Simulation summary

LuAgSi (space group P-62m), electrons by HSE06 with spin–orbit coupling -> Seebeck coefficient (1e+18 cm⁻³ doping, 900 K) -10 μV/K, Seebeck coefficient (1e+19 cm⁻³ doping, 900 K) -10 μV/K, Seebeck coefficient (1e+20 cm⁻³ doping, 900 K) -15 μV/K, Seebeck coefficient (1e+21 cm⁻³ doping, 900 K) -33 μV/K
Ra2Cu2VF12 (space group P-1) by r2SCAN+U -> magnetic polarization J 0.049 T